KNi₄F₁₂ [R3] by r2SCAN+U => cell volume (hexagonal axes, Z = 3) 742.6 Å³
Tl₂HfCl₆ [Fm3̄m] by DFT (r2SCAN) => conventional cell volume (36 atoms) 1013 Å³
TaSiICl₇ [P1] by r2SCAN+rVV10 => cell volume 553.4 Å³, number of atoms in the cell 20, volume per atom 27.67 Å³
La₆NiTe₅ [C2/m] by r2SCAN+rVV10 => unit cell volume 785.5 Å³, number of formula units Z 2
Sc₂C [P3̄m1] by HISS => cell volume 53.85 Å³, number of atoms in the cell 3, volume per atom 17.95 Å³
IrSnTe [P2₁/c] by DFT (r2SCAN) => unit cell volume (12 atoms) 272.3 Å³
ICl₅ [Pm] by r2SCAN+rVV10 => volume of the conventional unit cell (6 atoms) 188.8 Å³
CsNaFe₂O₄ [C222₁] by DFT (r2SCAN) => unit-cell volume 529.6 Å³, number of formula units Z 4
K₂YNb₆Cl₁₈ [R3̄] by DFT (r2SCAN) => unit cell volume (hexagonal axes, Z = 3) 1943 Å³
Be₃HgMgZnTe₆ [Cm] by hybrid DFT (HSE06) => unit-cell volume 1309 Å³, number of atoms in the cell 48
LaAgSnSe₃ [Pnma] by r2SCAN+rVV10 => cell volume (Z = 4) 627.1 Å³, volume per atom 26.13 Å³
CuAu-I ordered InGaAs₂ [P4̄m2] by DFT (r2SCAN) => cell volume 102.1 Å³, number of formula units Z 1
Hg2Ni3PdS6 [P-3m1] by r2SCAN+rVV10 => volume of the unit cell (Z = 1) 207.5 Å³
GaAlAsSb [Pmc2₁] by PET-OMAD-S (machine-learned potential) => volume of the unit cell 205.7 Å³, number of atoms in the cell 8
AuVSe3 [P21/m] by r2SCAN+rVV10 => unit cell volume 1768 Å³, number of formula units Z 16, volume per atom 22.10 Å³
ZnSe2 [P63/mmc] by PBE+D3(BJ) => unit-cell volume (Z = 2) 120.8 Å³, volume per atom 20.13 Å³
PbFe₂SnO₆ [P4/mmm] by PET-OMat-S (machine-learned potential) => unit cell volume 119.7 Å³, number of atoms in the cell 10
Zn₂SnS₄ [I4̄2m] by hybrid DFT (HSE06) => conventional cell volume (14 atoms) 321.9 Å³
Ti₂MoGe₂ [P4/mbm] by DFT (PBEsol) => unit-cell volume (Z = 2) 152.3 Å³
HfPt₂SeTe₅ [P3m1] by PBE+D3(BJ) => unit cell volume 228.3 Å³, number of formula units Z 1
Rh₃Cu₂Ag₂ [Amm2] by DFT (r2SCAN) => cell volume 397.2 Å³, number of formula units Z 4
zinc blende SiGe by DFT-LDA => unit cell volume 164.7 Å³, number of formula units Z 4, volume per atom 20.59 Å³
ZnAlSbTe [R3m] by hybrid DFT (HSE06) => cell volume V (hexagonal axes, Z = 3) 350.3 Å³
CuMgV2O6 [P21/c] by r2SCAN+U => volume of the unit cell (Z = 4) 439.6 Å³
MgYScHfO6 [R3] by r2SCAN+rVV10 => unit cell volume (hexagonal axes) 361.1 Å³, number of formula units Z 3
Sr₈Bi₅Te [I4̄] by r2SCAN+rVV10 => volume of the conventional unit cell (28 atoms) 1023 Å³, volume per atom 36.55 Å³
MgLa₂Zn₃Al₄ [P4̄m2] by DFT (r2SCAN) => volume of the conventional unit cell 208.0 Å³, number of atoms in the cell 10
Mo₂CSi [Pmm2] by DFT (PBEsol) => volume of the conventional unit cell (Z = 1) 50.48 Å³, volume per atom 12.62 Å³
PbFeO(BO₃) [Pnma] by DFT-LDA => cell volume V 297.4 Å³, number of formula units Z 4
A15 Nb₃Sn by HSEsol => conventional cell volume 144.2 Å³, number of formula units Z 2
Cd3SeTe2 [I-4m2] by DFT-LDA => unit cell volume (Z = 2) 374.3 Å³, volume per atom 31.19 Å³
rutile TaO2 [P42/mnm] by DFT (PBE) => cell volume V 70.66 Å³, number of formula units Z 2